Simulation summary

| formula | space group | method | onset of direct absorption at 1 per μm [eV] | calculated onset above band gap [eV] | onset of direct absorption at 10 per μm [eV] | direct absorption at 589 nm [per μm] | efficiency of an ideal solar cell 0.5 μm thick by direct absorption [%] |
|---|---|---|---|---|---|---|---|
| AcKSeTe | No. 160 | r²SCAN+rVV10 shifted to the HSE06 gap | 3.10 | 0.41 | 3.29 | 0.00 | 2.9 |